Simulation summary

formula & space group & method & magnetic moment [μB per formula unit] \\
\hline
Ba₂Cu₂ZrS₅ & No. 12 & r2SCAN & 0.00 \\
LiBe₆H₁₃ & No. 4 & r2SCAN & 0.00 \\